Q: What does SevenNet-0 (machine-learned potential) give for Y5C [R-3m]?
A: The bulk modulus B is 48 GPa.

Task: estimate the r2SCAN result for DyNi4Cd [F-43m].
Answer: bulk modulus B 148 GPa